Calculated properties

DFT (r2SCAN) run on Al3PSe3 (space group Amm2) finished: magnetic moment = 0.00 μB/formula unit
DFT (r2SCAN) run on Ruddlesden–Popper Fe₂Sr₃O₅F₂ finished: magnetic moment = 0.00 μB/formula unit
r2SCAN+U run on disodium manganate (space group Cmcm, No. 63) (remark: the magnetic order is undecided) finished: magnetic moment = 1.00 μB/formula unit
DFT (r2SCAN) run on MoAu2 (space group P6/mmm) finished: magnetic moment = 0.00 μB/formula unit
r2SCAN0 run on ABW-type AlCsSiO₄ finished: magnetic moment = 0.00 μB/formula unit
r2SCAN+D4 run on YbNaS₂ (space group R3̄m, No. 166) (remark: in its own antiferromagnetic order) finished: magnetic moment = 0.00 μB/formula unit
r2SCAN+rVV10 run on BaSb₂O₄ (space group Pccn, No. 56) finished: magnetic moment = 0.00 μB/formula unit
DFT (r2SCAN) run on TaCaN₂ (space group P4/nmm, No. 129) finished: magnetic moment = 0.00 μB/formula unit
DFT (r2SCAN) run on GdLiRb₂Cl₆ (space group Fm3̄m, No. 225) (remark: the magnetic order is undecided) finished: magnetic moment = 7.0 μB/formula unit
r2SCAN+rVV10 run on PtCaP (space group P6₃/mmc, No. 194) finished: magnetic moment = 0.00 μB/formula unit
DFT (PBE) run on CaLi₂ (space group P6/mmm, No. 191) finished: magnetic moment = 0.00 μB/formula unit
DFT (r2SCAN) run on AlCo₇ (space group Fm3̄m, No. 225) finished: magnetic moment = 11.66 μB/formula unit
DFT (r2SCAN) run on NiIrFeV (space group Pmmm, No. 47) (remark: doubtful) finished: magnetic moment = 1.73 μB/formula unit
DFT (r2SCAN) run on Mn₂Gd₂O₇ (space group Ima2, No. 46) finished: magnetic moment = 0.00 μB/formula unit
PBE+U run on CoZnAgF₆ (space group P3̄1c, No. 163) (remark: another spin order may be lower) finished: magnetic moment = 4.00 μB/formula unit
PBEsol+SOC run on AgAl₅Ti₂ (space group Amm2, No. 38) finished: magnetic moment = 0.09 μB/formula unit
DFT (r2SCAN) run on Cu₄NiMgH₄ (space group Cmmm, No. 65) finished: magnetic moment = 0.00 μB/formula unit
DFT (r2SCAN) run on Ba5B2O2N4 (space group I4/mmm) finished: magnetic moment = 0.00 μB/formula unit
DFT (r2SCAN) run on W₂As₃ (space group C2/m, No. 12) finished: magnetic moment = 0.00 μB/formula unit
DFT (r2SCAN) run on zinc(II) bromide (space group P4₁2₁2, No. 92) finished: magnetic moment = 0.00 μB/formula unit
DFT (LDA) run on Co4RuNi (space group P-6m2) (remark: another spin order may be lower) finished: magnetic moment = 6.69 μB/formula unit
DFT (r2SCAN) run on BeLaSi₂ (space group C2/m, No. 12) finished: magnetic moment = 0.00 μB/formula unit
DFT (r2SCAN) run on Fe₂Ge (space group P6̄2m, No. 189) finished: magnetic moment = 4.45 μB/formula unit
LAK run on BaVCoP2 (space group I-4m2) (remark: another spin order may be lower) finished: magnetic moment = 2.65 μB/formula unit
DFT (r2SCAN) run on TaCaO₃ (space group Pnma, No. 62) finished: magnetic moment = 0.00 μB/formula unit
DFT (r2SCAN) run on ZnPbTe₂ (space group P3m1, No. 156) finished: magnetic moment = 0.00 μB/formula unit
DFT (r2SCAN) run on HfCdS₃ (space group R3̄, No. 148) finished: magnetic moment = 0.00 μB/formula unit
DFT (r2SCAN) run on MnHg₅Se₂Te₄ (space group P3m1, No. 156) (remark: not the ground state) finished: magnetic moment = 4.98 μB/formula unit
r2SCAN+rVV10 run on ZnSrSb₂ (space group Pnma, No. 62) finished: magnetic moment = 0.00 μB/formula unit
DFT (r2SCAN) run on SnTiSi (space group P2₁/m, No. 11) finished: magnetic moment = 0.00 μB/formula unit
r2SCAN+rVV10 run on BeZnP₂Se₆ (space group R3, No. 146) finished: magnetic moment = 0.00 μB/formula unit
DFT (PBE) run on SnZnPd₄Lu₂ (space group I4₁/amd, No. 141) finished: magnetic moment = 0.00 μB/formula unit